Within r²SCAN, Ti5Ga2Si2 in Cmce is found to have a nearest neighbours (Si–Si) of 2.38 Å, a nearest neighbours (Ti–Si) of 2.50 Å and a nearest neighbours (Ti–Ga) of 2.62 Å. Within r²SCAN+rVV10, Cl6KPbRh in P-31c is found to have a mean Bader charge (K) of 0.87 e, a mean Bader charge (Pb) of 1.34 e, a mean Bader charge (Rh) of 1.05 e and a mean Bader charge (Cl) of -0.54 e. Lu3TlC in Pm-3m was studied in r²SCAN, where its states at Fermi level with spin-orbit coupling equals 0.05 per eV per atom. Within r²SCAN+rVV10, GeSb2Te4 in R3m is found to have a calculated band gap of 0.27 eV. WRe4OsC3 in P63mc was studied in r²SCAN, where its shear modulus equals 280 GPa and its Young's modulus equals 687 GPa. AgLaOS in P4/nmm was studied in r²SCAN, where its mean longitudinal polar phonon equals 37 meV. The neutral iodine vacancy (site 2 of 2) in I6KNa2Sc in R3 (30-atom cell, from the pure elements) was studied in SevenNet-0 (machine-learned potential), where its defect formation energy equals 1.92 eV. Within r²SCAN, Au2CaSn2 in P4/nmm is found to have a volume of 24.2 Å³ per atom. Within r²SCAN, In3Ir2NiY3 in P-62m is found to have a volume of 20.6 Å³ per atom. Al7BN8 in Cm (at 300 K) was studied in r²SCAN, where its lattice thermal conductivity equals 51 W/(m K), its isotopically pure lattice thermal conductivity equals 51 W/(m K), its lattice thermal conductivity in 100 nm grains equals 23 W/(m K), its lattice thermal diffusivity equals 21 mm²/s, its isochoric heat capacity equals 2.47 MJ/(m³ K) and its heat capacity weighted anharmonic linewidth percent of frequency equals 0.58. Within r²SCAN, Co2HfSc3 in Fmm2 is found to have a density of 6.527 g/cm³, a mean distance to the nearest neighbour of 2.650 Å, a mean distance from Sc to its 4 nearest neighbours of 2.718 Å and a mean distance from Hf to its 4 nearest neighbours of 2.616 Å. Within r²SCAN, Ti4ZnAl11 in P4mm is found to have a density of 3.71 g/cm³, an energy above competing phases of 15 meV/atom, a cohesive energy of 4.15 eV/atom and a states at Fermi level of 0.30 per eV per atom. Within r²SCAN+rVV10, C18H18N2 in P-1 is found to have a shear modulus of 4.7 GPa, a Young's modulus of 12.6 GPa, a Poisson ratio of 0.33, a density of 1.27 g/cm³, a hydrostatic bulk modulus of 11.7 GPa and a universal anisotropy index of 6.6. Pd8TaTi2 in C2/m was studied in r²SCAN, where its reflectance (450 nm) equals 54 %, its reflectance (550 nm) equals 55 %, its reflectance (633 nm) equals 55 % and its reflectance (650 nm) equals 54 %. Within r²SCAN with HSE06's shift, Ge0.25As0.44Se0.31 glass (remark: a learned potential made the glass; this method failed a lab check: Tauc gap, between like materials) is found to have a calculated Tauc gap of 0.994 eV. Within r²SCAN, AlCuN2Ti4 in P-6m2 is found to have an electrons per atom (filled shells, N 2p) of 4.1 and a band centre from the Fermi level (filled shells, N 2p) of -5.49 eV. Within r²SCAN+rVV10, Ba2ScTe5Y in Cmc2_1 is found to have a mean Bader charge (Ba) of 1.41 e, a mean Bader charge (Y) of 1.87 e, a mean Bader charge (Sc) of 1.68 e and a mean Bader charge (Te) of -1.27 e. In2Mo2O7(SeO3)2·H2O in C2/c was studied in r²SCAN, where its electron mass (at 9° from the normal to the bc plane) equals 3.4 m_e, its electron mass (along b) equals 4.5 m_e and its electron mass (at 9° from c) equals 6.5 m_e. C3H10BF4N in P2_1/m was studied in r²SCAN+rVV10, where its elastic constant (C11) equals 23.7 GPa, its elastic constant (C12) equals 10.3 GPa, its elastic constant (C13) equals 12.7 GPa, its elastic constant (C22) equals 28.2 GPa, its elastic constant (C23) equals 8.2 GPa and its elastic constant (C33) equals 37.2 GPa. Within r²SCAN, AgSnTeO6 in C2/c is found to have an isochoric specific heat at 298 K of 0.373 J/(g K). Within rev-vdW-DF2, B3Be2C2N7 in P1 is found to have an energy of formation of -0.93 eV per atom. Within r²SCAN with HSE06 band edges, CoSn2/AlGaN2(0001) (remark: this method failed its lab check) is found to have an electron barrier of 1.33 eV and a hole barrier of 2.85 eV. Cr2MoV in F-43m was studied in r²SCAN, where its absorption of a small sphere in water (400 to 700 nm) equals 7.5 μm²/μm³ and its absorption of a small sphere in water (700 to 1350 nm) equals 4.3 μm²/μm³. Within r²SCAN, Ba3NiTe4 in P21/c is found to have a density of 5.31 g/cm³, an energy above competing phases of 26 meV/atom and a cohesive energy of 4.09 eV/atom.